First-principles data

monoclinic C₆H₄Cl₂CuN₂ [P2₁/c]; r2SCAN+rVV10; band-gap shift per unit pressure: -81.3 meV/GPa; theoretical band gap volume deformation potential: 1.18 eV; theoretical direct-gap volume deformation potential a_V: 0.95 eV; logarithmic derivative of the magnetic moment with respect to volume: 0.03; bulk modulus under hydrostatic loading: 14.5 GPa
orthorhombic Ca₂NiP [Amm2]; r²SCAN; bare intraband plasma frequency ħω_p: 2.61 eV; smallest principal value of unscreened ħω_p: 2.14 eV; lowest plasmon energy ħω_pl: 13.10 eV; total solar absorptance of an opaque surface: 58 %; T_vis of a 10 nm film: 39 %; hyperbolic bandwidth: 0.00 eV
tetragonal Bi₂O₂S [I4/mmm], oxygen vacancy defect (Vac_O); DD-RSH-CAM (remark: further charges may be stable; By its imaginary polar vibration the perfect crystal would distort at 0 K, and these numbers are for the undistorted form); charge-state transition level (2+/1+) referenced to the VBM: 1.52 eV; charge-state transition level (2+/1+) under the CBM: 0.00 eV; charge-state transition level (1+/0) referenced to the VBM: 1.52 eV; charge-state transition level (1+/0) under the CBM: 0.00 eV
SrAl2Te4 [I422], at 600 K; r2SCAN+rVV10; cubic-to-harmonic force ratio in percent at classical thermal displacements: 26; percent 4-phonon contribution to τ⁻¹ of heat-carrying phonons: 20; percentage of lattice thermal conductivity from wave-like tunnelling: 13
2H-YCuO₂ [P6₃/mmc]; r²SCAN; B_0: 128 GPa
trigonal HfSn₃S₈ [P3m1]; LDA (remark: doubtful: it includes the strain energy of another functional's geometry); enthalpy of formation: -0.81 eV atom⁻¹
Mo4O11 [P1]; r2SCAN+U; hole effective mass along [110]: 0.52 m_0; m_h* at 17° from [11̄0]: 7.5 m_0; hole effective mass at 10 degrees from the direction perpendicular to the ab plane: 27 m_0
triclinic Rb₂ZnSnCl₆ [P1]; r2SCAN+rVV10 shifted to the HSE06 gap; absorption threshold for vertical transitions at α = 1 μm⁻¹: 4.30 eV; theoretical absorption edge offset above E_g: 0.17 eV; absorption threshold for vertical transitions at α = 10 μm⁻¹: 4.49 eV; 589 nm absorption coefficient due to k-conserving transitions: 0.00 per μm; ideal solar cell efficiency η (thickness L = 0.5 μm, direct absorption): 0.0 %
monoclinic Ca₃Ce₂PaN₆ [C2/m]; r²SCAN; magnetic moment per atom: 0.08 μB/atom
tetragonal BaZnInPb₂ [I4mm]; r²SCAN; magnetic moment per atom: 0.00 μB/atom
Sr3CaPa2N6 [C2/m]; r2SCAN + spin-orbit coupling; spin splitting ΔE_VB: 0.00 meV; coefficient α of the SOC-induced valence-band spin splitting: 0.00 eV Å; spin-orbit-induced spin splitting in the conduction band: 0.00 meV; CB spin-splitting coefficient α: 0.00 eV Å
tetragonal In₂Se₃ [I4₁/amd]; r2SCAN+rVV10; enthalpy of formation: -0.67 eV atom⁻¹ [experimental value: In2Se3 (phase not stated): formation enthalpy -345.6 kJ/mol (298 K)]
monoclinic BaAgBiS₃ [P2₁/m], (100) surface plane, film 8.2 angstroms in thickness; HSE12; theoretical band gap: 1.14 eV
monoclinic Sr₂Cu₂US₅ [C2/m]; r²SCAN; magnetic moment per atom: 0.20 μB/atom
tetragonal SrFe₄Si₆ [I4̄2m]; r²SCAN; strontium 4d density of states at the Fermi energy per eV per strontium atom: 0.032; iron 3d density of states at the Fermi energy per eV per iron atom: 0.13; silicon 3p density of states at the Fermi energy per eV per silicon atom: 0.025
Sn2PtS4Se2 [P3m1], on the lattice of Ti2PtS4Se2; LDA; theoretical band gap: 0.00 eV